Simulation summary

With DFT (r2SCAN), we obtain for Be2Pd5Y [I4/mmm, No. 139] a magnetic moment per atom of 0.00 μ_B/atom.

With DFT (r2SCAN), we obtain for Pd3RhY2Sr2 [Pmm2, No. 25] a magnetic moment per atom of 0.00 μ_B/atom.

With HSEsol, we obtain for LaOBr (lanthanum oxide bromide) [P4/nmm, No. 129] a magnetic moment per atom of 0.00 μ_B/atom.

Calculations on Mn3CrB2 [Fmm2, No. 42] with DFT (r2SCAN) yield a magnetic moment per atom of 0.21 μ_B/atom.

Calculations on CaKSb [P4/nmm, No. 129] with DFT (PBE) yield a magnetic moment per atom of 0.00 μ_B/atom.

With r2SCANh, we obtain for Pb2Se2O7 [P2_1/m, No. 11] a magnetic moment per atom of 0.00 μ_B/atom.

Calculations on ZnCs2SiTe4 [C222, No. 21] with DFT (r2SCAN) yield a magnetic moment per atom of 0.00 μ_B/atom.

Calculations on NiWP [P-62m, No. 189] with DFT (r2SCAN) yield a magnetic moment per atom of 0.00 μ_B/atom.

With r2SCAN+rVV10, we obtain for EuBiO4 [Fddd] (remark: the magnetic order is undecided) a magnetic moment per atom of 0.00 μ_B/atom.

With DFT (r2SCAN), we obtain for AlPtNb2 [Fm-3m, No. 225] a magnetic moment per atom of 0.32 μ_B/atom.

With DFT (r2SCAN), we obtain for NbSBr [R3m, No. 160] a magnetic moment per atom of 0.00 μ_B/atom.

Calculations on Cu2Al [I4/mmm] with DFT (r2SCAN) yield a magnetic moment per atom of 0.00 μ_B/atom.

Calculations on In3Te [Pm-3m, No. 221] with r2SCAN+rVV10 yield a magnetic moment per atom of 0.00 μ_B/atom.

Calculations on CdI2-type manganese diiodide with r2SCAN+rVV10 yield a magnetic moment per atom of 0.00 μ_B/atom.

Calculations on TbNa3Cl6 [P-31c, No. 163] with DFT (r2SCAN) (remark: 4f moments left out) yield a magnetic moment per atom of 0.00 μ_B/atom.

Calculations on AsSI [P21/c] with r2SCAN+rVV10 yield a magnetic moment per atom of 0.00 μ_B/atom.